{"compound": "intermetallic Zr2Al", "space_group": "I4/mcm", "method": "DFT (r2SCAN)", "work of adhesion to Al(111) by r2SCAN [J/m²]": 3.24}